Simulation summary

CaCu$_{5}$In$_{7}$ in Imm2; r²SCAN; mean Bader basin volume (Ca) 14.4 Å³; mean Bader basin volume (Cu) 15.4 Å³; mean Bader basin volume (In) 21.8 Å³
Pd8GeTe2 in C2/m; r²SCAN; interband ε2 (3 eV) 10; interband ε2 (5 eV) 6.6
CsRh$_{5}$S$_{8}$ in C2/m, temperature: 600, bands: hse06, carriers: holes, doping: 19; r2SCAN's bands fitted to HSE06's (with spin-orbit coupling); band gap of the bands used, in HSE06 with spin-orbit coupling 1.38 eV
BiInS$_{2}$ in R$\bar{3}$m, (10$\bar{1}$7)-oriented surface; r2SCAN+rVV10; surface energy 0.35 J/m2
brownmillerite-type Sr$_{2}$In$_{2}$O$_{5}$, +1% uniaxial strain along [001]; r²SCAN; lowest optical phonon at the zone centre (negative if imaginary) 75.59 cm⁻¹; mean electronic relative permittivity 3.864; long-wavelength refractive index (mean over directions) 1.966
K$_{3}$Ag$_{3}$P$_{2}$ in R$\bar{3}$m; MACE-MPA-0 (machine-learned potential); lowest optical phonon at the zone centre (negative if imaginary) 49.53 cm⁻¹
Si$_{0.53125}$Ge$_{0.46875}$/Si interface, (001) orientation, at the in-plane lattice constant of Si$_{0.75}$Ge$_{0.25}$; HSE06+SOC; electron barrier from the first layer into the second -0.324 eV; hole barrier from the first layer into the second 0.365 eV; theoretical first layer's gap 0.920 eV; theoretical second layer's gap 0.961 eV
arsenene monolayer on a NbC(100) electrode; r2SCAN+rVV10; unrelaxed work of separation 0.857 J/m²; spacing 2.799 Å; work function of the contact 3.721 eV; change of vacuum level on adding the sheet 0.190 eV
CaIn$_{2}$P$_{2}$ in R$\bar{3}$m; r2SCAN+rVV10 shifted to the HSE06 gap; refractive index at long wavelengths 3.17; electronic permittivity 10.1; refractive index at 589 nm 3.71; birefringence at long wavelengths 0.193; birefringence at 589 nm 0.345; onset of direct absorption at 1 per μm 1.50 eV
CsFeIO$_{6}$ in P312; r2SCAN shifted to the HSE06 gap; theoretical onset above band gap 0.30 eV; direct absorption at 589 nm 7.2 per μm; efficiency of an ideal solar cell 0.5 μm thick by direct absorption 22.6 %
PbC$_{2}$N$_{2}$S$_{2}$ in C2/c, point defect V$_\text{N}^{0}$, 28-atom cell; AM05; net spin moment of the cell 1 μB; largest spin moment on one atom 0.360 μB
BeAl$_{2}$GeN$_{4}$ in Pmn2$_{1}$; evGW0 from r2SCAN; least direct gap by evGW0 6.07 eV
Cu2PdAl in F-43m; r²SCAN; reflectance (450 nm) 50 %; reflectance (550 nm) 61 %; reflectance (633 nm) 87 %; reflectance (650 nm) 91 %
BaSc2Ag3 in P4/mmm; WC; density of states within about 0.2 eV of the Fermi level 0.793 states/eV per atom
Sr2NpSe4 in Pbam; r2SCAN+rVV10; electrons per atom (filled shells, Np 6d) 2.3; electrons per atom (filled shells, Np 5f) 4.0; band centre from the valence band top (filled shells, Np 5f) -0.61 eV; electrons per atom (filled shells, Se 4p) 4.9; band centre from the valence band top (filled shells, Se 4p) -1.65 eV
Ba$_{2}$LaIrO$_{6}$ in Fm$\bar{3}$m; r²SCAN; site moments (Ir) 0.87 μB; site moments (O) 0.11 μB
Hf$_{5}$Fe$_{6}$Al in Immm; r²SCAN; mean Bader charge (Hf) 1.34 e; mean Bader charge (Fe) -1.32 e; mean Bader charge (Al) 1.24 e
In2SiSeS2 in C2/m; r2SCAN+rVV10 shifted to the HSE06 gap; refractive index at long wavelengths 3.00; electronic permittivity 9.01; refractive index at 589 nm 3.65; birefringence at long wavelengths 0.207; birefringence at 589 nm 0.346; onset of direct absorption at 1 per μm 1.58 eV
CePtSn in Pnma; r²SCAN; states at the Fermi level 0.78 per eV per atom
Ruddlesden-Popper Sr$_{2}$NdMn$_{2}$O$_{7}$, double counting: following, bands: pbesol, kelvin: 600; PBEsol+DMFT at 600 K (remark: 4f levels left out); magnetic ions' share of the states at the poorer edge of the gap by DMFT, taken as 0 if there is no gap or a wide band sets it 0.00 %
Ba$_{6}$Zn$_{6}$ZrS$_{14}$ in I4/mcm; r2SCAN+rVV10; distance to the next valence band 0.00 eV
RhSi$_{3}$P$_{2}$ in P1; HSE06; theoretical band gap 0.98 eV
Nb$_{4}$InC$_{2}$Se in P$\bar{6}$m2; r²SCAN; resistivity at 300 K 31.6 μΩ cm
Ba$_{4}$RhPd in P2$_{1}$/c; r²SCAN; states at the Fermi level per eV per atom of its element (Ba 5d) 0.71; states at the Fermi level per eV per atom of its element (Rh 4d) 0.13; states at the Fermi level per eV per atom of its element (Pd 4d) 0.039
Ti2CuSi4 in Cmcm; r²SCAN; nearest neighbours (Cu–Si) 2.38 Å; nearest neighbours (Si–Si) 2.39 Å; nearest neighbours (Ti–Si) 2.58 Å
C$_{18}$H$_{28}$CoF$_{6}$O$_{6}$ in P$\bar{1}$; r2SCAN+rVV10; hole mass (along a) 16 m_e
ScRhIrZn in Pmmm; r²SCAN; interband ε2 (3 eV) 15; interband ε2 (5 eV) 13
AgNb$_{2}$F$_{12}$ in P$\bar{1}$; r2SCAN+rVV10; electron density of states mass 20 m_e; effective density of conduction states at 300 K 2.3e+21 per cm³; distance to the next conduction band of its spin 3.16 eV; distance to the conduction bottom of the other spin 3.17 eV; hole mass 32 m_e; hole mass within layers 22 m_e
AgPb$_{2}$Br$_{5}$ in C2/c; r2SCAN+SOC; undoped conductivity over relaxation time (best conducting, 900 K) 0.00035 ×10¹⁸ per Ω m s; undoped conductivity over relaxation time (second, 900 K) 0.00027 ×10¹⁸ per Ω m s; undoped conductivity over relaxation time (third, 900 K) 0.00010 ×10¹⁸ per Ω m s
Y$_{3}$NbO$_{7}$ in Cmcm; MACE-MPA-0 (machine-learned potential); volume 13.5 Å³/atom
ordered Ta$_{0.5}$Nb$_{0.5}$N in P$\bar{3}$m1, +1.5% biaxial strain in the (11-20) plane, other dimensions held; PET-OMat-S (machine-learned potential); energy relative to the unstrained cell 11.57 meV/atom; mean in-plane stress, positive in tension 10.78 GPa
Cu3PS4 in Pmn21, Cu migration by the vacancy mechanism, charge: 1, path: the easiest that leads in all three directions; r2SCAN on a learned potential's paths; migration barrier in all three directions 0.82 eV